DFT results

Formula & Symmetry & Functional & Phonon contribution to the Helmholtz free energy (T = 50 K) [meV/atom] & Phonon contribution to the Helmholtz free energy (T = 100 K) [meV/atom] & Phonon contribution to the Helmholtz free energy (T = 200 K) [meV/atom] & Phonon contribution to the Helmholtz free energy (T = 298 K) [meV/atom] & Phonon contribution to the Helmholtz free energy (T = 600 K) [meV/atom] & Phonon contribution to the Helmholtz free energy (T = 1000 K) [meV/atom] \\
\hline
NdAg2In & Fm-3m & DFT (r2SCAN) & 15 & 6 & -26 & -71 & -252 & -553 \\
Ca$_2$SeS & P4/mmm & DFT (r2SCAN) & 32 & 29 & 12 & -16 & -144 & -373 \\